{"formula": "Ba3Nb5O12Zr", "sg": "P4/nmm", "xc": "r2SCAN", "E_form [eV atom⁻¹]": -3.00}
{"formula": "Al4InPtY", "sg": "P4/mmm", "xc": "HSE06", "remark": "doubtful: it includes the strain energy of another functional's geometry", "E_form [eV atom⁻¹]": -0.69}